HfZr2N4 in No. 63 by the RPA on formation and cohesion (on r2SCAN's orbitals) → RPA cohesive energy 6.96 eV per atom